First-principles data

compound & space group & theory & density of states within about 0.4 eV of the Fermi level [states/eV per atom] \\
\hline
CaLaAuGa & F-43m & r2SCAN & 0.595 \\